First-principles data

triclinic W₃Si₄O₈S₆ in No. 2 / r2SCAN+rVV10 / net moment 0.00 μB/formula unit
Cs6PtS2 in P-62m / r2SCAN+rVV10 / net moment 0.00 μB/formula unit
rhombohedral VCrO₃ in No. 161 / HSE06 / net moment 0.00 μB/formula unit
tetragonal PbGeO₄ in No. 82 / r2SCAN / net moment 0.00 μB/formula unit
tetragonal ZnBaPo₂ in No. 140 / r2SCAN+rVV10 / net moment 0.00 μB/formula unit
rhombohedral Ta₂Mg₂C₃ in No. 166 / LDA / net moment 0.00 μB/formula unit
triclinic V₈AlZn₁₆Bi₇O₄₈ in No. 1 / r2SCAN / net moment 0.00 μB/formula unit
trigonal Mn₅MgTe₆ in No. 156 / PBEsol+SOC (remark: another spin order may be lower) / net moment 24.99 μB/formula unit